{"formula": "Zr₃Ti₂S₇Se₃", "sg": "P3m1, trigonal", "xc": "r2SCAN+D3(BJ)", "volume [Å3/atom]": 22.1}
{"formula": "Pd₂Au₄Bi₃", "sg": "C2/m, monoclinic", "xc": "r2SCAN meta-GGA", "volume [Å3/atom]": 20.6}
{"formula": "half-Heusler ZrPtSn", "xc": "r2SCAN meta-GGA", "volume [Å3/atom]": 21.6}
{"formula": "TaNbN₂", "sg": "Pmma, orthorhombic", "xc": "DFT (PBEsol)", "volume [Å3/atom]": 10.4}
{"formula": "Li3Hg2In3S8", "sg": "P-4", "xc": "DFT (PBEsol)", "volume [Å3/atom]": 23.1}
{"formula": "Ga₄P₃As", "sg": "P3m1, trigonal", "xc": "DFT (PBEsol)", "volume [Å3/atom]": 20.7}
{"formula": "Ti4Ru5Al", "sg": "P4/mmm", "xc": "PET-OMat-S (machine-learned potential)", "volume [Å3/atom]": 14.4}
{"formula": "NbIr₂Fe", "sg": "Cmcm, orthorhombic", "xc": "DFT (PBEsol)", "volume [Å3/atom]": 13.8}